AgNbO3 in C2/m was studied in r²SCAN, where its modulus of rigidity (G) equals 22 GPa and its Young's modulus E equals 59 GPa.
Pb1 Pd1 Y1 in #216 was studied in r²SCAN, where its modulus of rigidity (G) equals 24 GPa and its Young's modulus E equals 66 GPa.
In1 Pd2 U2 in #127 was studied in r²SCAN, where its modulus of rigidity (G) equals 32.8 GPa, its Young's modulus E equals 87.8 GPa, its Poisson's ratio ν equals 0.34, its mass per unit volume equals 11.7 g/cm3, its hydrostatic bulk modulus equals 91.2 GPa and its elastic anisotropy index Aᵁ equals 0.46.
Ba1 Cr4 Mn3 O12 in #204 was studied in r²SCAN+U, where its modulus of rigidity (G) equals 96.4 GPa, its Young's modulus E equals 251 GPa, its Poisson's ratio ν equals 0.30, its mass per unit volume equals 5.68 g/cm3, its hydrostatic bulk modulus equals 211 GPa and its elastic anisotropy index Aᵁ equals 0.05.
Mg9Si5 in R-3c was studied in r²SCAN, where its modulus of rigidity (G) equals 42.8 GPa, its Young's modulus E equals 105 GPa, its Poisson's ratio ν equals 0.22, its mass per unit volume equals 2.20 g/cm3, its hydrostatic bulk modulus equals 62.1 GPa and its elastic anisotropy index Aᵁ equals 0.63.
Within r²SCAN, Hf3 Mg1 N6 Sc2 in #12 is found to have a modulus of rigidity (G) of 176 GPa, a Young's modulus E of 420 GPa, a Poisson's ratio ν of 0.20, a mass per unit volume of 8.93 g/cm3, a hydrostatic bulk modulus of 230 GPa and an elastic anisotropy index Aᵁ of 0.01.
Within r²SCAN, Ca2AlSi2 in P4/mbm is found to have a modulus of rigidity (G) of 52.9 GPa, a Young's modulus E of 124 GPa, a Poisson's ratio ν of 0.17, a mass per unit volume of 2.52 g/cm3, a hydrostatic bulk modulus of 63.1 GPa and an elastic anisotropy index Aᵁ of 0.32.
Within r²SCAN+U, Ni3 O8 Zn2 in #186 is found to have a modulus of rigidity (G) of 68.4 GPa, a Young's modulus E of 182 GPa, a Poisson's ratio ν of 0.33, a mass per unit volume of 5.74 g/cm3, a hydrostatic bulk modulus of 172 GPa and an elastic anisotropy index Aᵁ of 0.65.
Al1 Sb3 Zr5 in #193 was studied in r²SCAN, where its modulus of rigidity (G) equals 71 GPa and its Young's modulus E equals 178 GPa.
Ba2 N15 Rb1 in #13 was studied in r²SCAN, where its modulus of rigidity (G) equals 13.6 GPa, its Young's modulus E equals 35.9 GPa, its Poisson's ratio ν equals 0.32, its mass per unit volume equals 3.28 g/cm3, its hydrostatic bulk modulus equals 32.5 GPa and its elastic anisotropy index Aᵁ equals 0.72.
Within r²SCAN, Ag1 In5 Ti4 in #123 is found to have a modulus of rigidity (G) of 50.9 GPa, a Young's modulus E of 128 GPa, a Poisson's ratio ν of 0.26, a mass per unit volume of 7.54 g/cm3, a hydrostatic bulk modulus of 89.6 GPa and an elastic anisotropy index Aᵁ of 0.42.
Within r²SCAN, Mg7Al in I4/mmm is found to have a modulus of rigidity (G) of 25.3 GPa, a Young's modulus E of 63.6 GPa, a Poisson's ratio ν of 0.25, a mass per unit volume of 1.89 g/cm3, a hydrostatic bulk modulus of 43.3 GPa and an elastic anisotropy index Aᵁ of 0.28.
Pt2 Sc1 Si3 in #12 was studied in r²SCAN, where its modulus of rigidity (G) equals 62.7 GPa, its Young's modulus E equals 167 GPa, its Poisson's ratio ν equals 0.33, its mass per unit volume equals 9.02 g/cm3, its hydrostatic bulk modulus equals 164 GPa and its elastic anisotropy index Aᵁ equals 0.32.
Within r²SCAN, Sb2 Se2 Te1 in #160 is found to have a modulus of rigidity (G) of 15 GPa and a Young's modulus E of 37 GPa.
CuMoO3F2 in P21/m was studied in r²SCAN, where its modulus of rigidity (G) equals 42.1 GPa, its Young's modulus E equals 107 GPa, its Poisson's ratio ν equals 0.27, its mass per unit volume equals 4.60 g/cm3, its hydrostatic bulk modulus equals 72.0 GPa and its elastic anisotropy index Aᵁ equals 2.3.
NdOI in P4/nmm was studied in r²SCAN+rVV10, where its modulus of rigidity (G) equals 24 GPa and its Young's modulus E equals 59 GPa.